{"formula": "tetragonal WO3(001) with a tetragonal LiOH(001) overlayer", "xc": "r²SCAN+rVV10 with HSE06 band edges", "band offset VBM(LiOH) − VBM(WO3) [eV]": 0.932, "band offset CBM(LiOH) − CBM(WO3) [eV]": 5.45}
{"formula": "ZnBeS2", "sg": "R3m", "xc": "r²SCAN", "hydrostatic pressure coefficient of the energy gap [meV/GPa]": -36.2, "calculated volume deformation potential of the band gap aV [eV]": 3.10, "calculated slope of the minimum direct gap vs. ln(V/V0) [eV]": -4.73, "bulk modulus of elasticity [GPa]": 85.9}
{"formula": "calcium lead magnesium bromide (Ca2PbMgBr8)", "sg": "No. 10", "xc": "r²SCAN+rVV10", "conduction-band effective mass [mₑ]": 0.85}
{"formula": "intermetallic Ag3Au2Zn8", "sg": "No. 166", "xc": "r²SCAN", "real part of the dielectric constant at a wavelength of 633 nm": -16, "imaginary dielectric function ε2(633 nm)": 25}
{"formula": "HfZr3Re8", "sg": "P3m1", "xc": "PET-MAD-S 1.6 (machine-learned potential)", "K0 [GPa]": 152}
{"formula": "β-Mo3Gd2O12", "sg": "No. 113", "xc": "r²SCAN", "spacing between the uppermost valence band and the next one of like spin [eV]": 0.00}
{"formula": "Sr2Zn2O2TeS", "sg": "P3m1", "case": "at 300 K", "xc": "r²SCAN", "frequency at 50% cumulative lattice thermal conductivity for 100 nm grains [cm^-1]": 64, "frequency at 90% cumulative lattice thermal conductivity for 100 nm grains [cm^-1]": 156}
{"formula": "intermetallic Sr2AuAl", "sg": "No. 160", "xc": "r²SCAN+rVV10", "relaxation strain of the exfoliated layer [%]": 1.0, "bulk layer spacing d [angstrom]": 7.96, "closest atomic contact between neighboring layers [angstrom]": 4.61}
{"formula": "Zr2Be17", "sg": "R-3m", "xc": "r²SCAN", "formation energy per atom [eV atom⁻¹]": -0.26}
{"formula": "Na2CdInO4", "sg": "P2/m", "xc": "r²SCAN", "saturation magnetic polarisation Js [T]": 0.12, "degree of spin polarisation at the Fermi energy [%]": -100}
{"formula": "potassium gold antimonide (K3Au3Sb2)", "sg": "No. 166", "xc": "r²SCAN+rVV10", "specific heat capacity at constant volume cV (T = 298 K) [J g⁻¹ K⁻¹]": 0.205}
{"formula": "cobalt aluminum boride (Co2AlB2)", "sg": "No. 127", "xc": "r²SCAN", "ρ × λ (worst axis) [×10⁻¹⁶ Ω m²]": 22.3}
{"formula": "Bi2O2(TeO3)", "sg": "Aem2", "case": "(100) surface", "xc": "HSE06, as a correction to r²SCAN+rVV10", "E_vac − E_VBM (HSE06) [eV]": 5.87, "electron affinity χ of the lowest-energy surface calculated with HSE06 [eV]": 2.72}
{"formula": "intermetallic Zr6In5Ga", "sg": "No. 71", "xc": "r²SCAN", "C_abs/V of a small sphere in water (400–700 nm) [μm²/μm³]": 14, "C_abs/V of a small sphere in water (700–1350 nm) [μm²/μm³]": 6.4}
{"formula": "SrNaP3O9", "sg": "No. 2", "xc": "r²SCAN", "elastic stiffness C45 [GPa]": 1.9, "elastic stiffness C46 [GPa]": 4.4, "elastic stiffness C56 [GPa]": -0.5}
{"formula": "calcium aluminum germanide (Ca2AlGe3)", "sg": "No. 62", "xc": "r²SCAN", "formation energy per atom [eV atom⁻¹]": -0.57}
{"formula": "CuZr4S8", "sg": "F-43m", "case": "(311) surface", "xc": "r²SCAN", "specific surface energy [J m⁻²]": 0.67}
{"formula": "HfNbAu", "sg": "P4/nmm", "xc": "r²SCAN", "unscreened plasma frequency [eV]": 4.67, "vF,rms [×10⁵ m/s]": 4.54, "electrical resistivity times electron MFP [×10⁻¹⁶ Ω m²]": 10.6, "smallest principal plasma frequency [eV]": 3.71, "largest intraband plasma frequency [eV]": 5.08, "ρλ along the most favorable axis [×10⁻¹⁶ Ω m²]": 8.70}
{"formula": "intermetallic MnPd12Bi3", "sg": "No. 123", "case": "(102) surface", "xc": "r²SCAN", "specific surface energy [J m⁻²]": 1.37}
{"formula": "lithium hafnium bromide (Li2HfBr6)", "sg": "No. 162", "xc": "PET-OMAD-S+D3(BJ) (machine-learned potential)", "remark": "without LO-TO splitting", "top zone-centre optical mode [cm^-1]": 297}
{"formula": "calcium thulium tantalum oxide (Ca2TmTaO6)", "sg": "No. 14", "xc": "r²SCAN shifted to the HSE06 gap", "remark": "4f levels left out", "threshold energy for direct absorption of 1 per micrometer [eV]": 5.87, "calculated optical absorption onset relative to Eg [eV]": 0.11, "threshold energy for direct absorption of 10 per micrometer [eV]": 6.04, "α at 589 nm (direct transitions only) [per μm]": 0.00, "ideal PCE at 0.5 μm absorber thickness (direct transitions only) [%]": 0.0}
{"formula": "K2Te2O5", "sg": "P21/c", "xc": "r²SCAN", "high-frequency dielectric constant ε∞": 3.37, "phonon contribution to the static permittivity": 9.68, "refraction index": 1.84, "optical anisotropy Δn": 0.158, "sub-gap reflectivity R": 0.087, "electronic polarizability [Å³ per formula unit]": 17.1}
{"formula": "Mo2Ga2C", "sg": "P63/mmc", "xc": "r²SCAN", "reflectance at a wavelength of 450 nm [%]": 52, "reflectance at a wavelength of 550 nm [%]": 53, "reflectance at a wavelength of 633 nm [%]": 54, "reflectance at a wavelength of 650 nm [%]": 54}
{"formula": "yttrium scandium gallium carbide (YSc2GaC)", "sg": "No. 123", "xc": "GGA-PBEsol", "lowest optical phonon frequency at Γ (imaginary shown as negative) [cm^-1]": 89.04}
{"formula": "amorphous Si51Al30La19 oxynitride with 39% N", "xc": "r²SCAN", "remark": "a learned potential made the glass", "formation energy [eV atom⁻¹]": -2.360}
{"formula": "potassium copper oxide (KCuO2)", "sg": "No. 63", "case": "n-type carriers", "xc": "HSE06 with spin–orbit coupling", "maximum power factor per unit relaxation time (PF/τ) at 300 K [×10¹⁰ W/(m K² s)]": 20, "maximum power factor per unit relaxation time (PF/τ) at 600 K [×10¹⁰ W/(m K² s)]": 53, "maximum power factor per unit relaxation time (PF/τ) at 900 K [×10¹⁰ W/(m K² s)]": 70}
{"formula": "lithium neptunium oxide (Li4NpO5)", "sg": "No. 87", "xc": "PBEsol+U", "maximum site-projected spin moment [μB]": 0.990}
{"formula": "CuRb2Br3Cl", "sg": "No. 38", "case": "lattice fixed to that of Rb2AgBr3Cl", "xc": "HSE", "maximum site-projected spin moment [μB]": 0.560}
{"formula": "strontium sulfide (SrS3)", "case": "thin (100)-oriented layer, slab thickness of about 13 Å", "xc": "BEEF-vdW", "electron affinity χ [eV]": 4.21}
{"formula": "glassy Si₀.₄₃C₀.₃₆H₀.₂₁ (mass density 2.448 g cm⁻³)", "xc": "r²SCAN+rVV10", "remark": "a learned potential made the glass", "harmonic specific heat at 500 K [J g⁻¹ K⁻¹]": 1.11, "harmonic specific heat at 600 K [J g⁻¹ K⁻¹]": 1.20}
{"formula": "lithium palladium gallium fluoride (LiPdGaF6)", "sg": "No. 163", "xc": "r²SCAN", "highest phonon frequency ω_max [cm^-1]": 581, "mean phonon frequency [cm^-1]": 295, "Debye temperature ΘD based on the mean phonon frequency ⟨ω⟩ [K]": 567, "width of the widest forbidden frequency range between phonon bands [cm^-1]": 0, "ZPVE [meV per atom]": 54.9, "specific heat capacity at constant volume cV (T = 298 K) [J g⁻¹ K⁻¹]": 0.626}
{"formula": "TiV2", "sg": "P63/mmc", "xc": "r²SCAN", "L* (CIELAB colour)": 83, "CIELAB a* (+ red, − green)": -1, "yellowness (b*)": 4, "chroma (C*ab)": 4}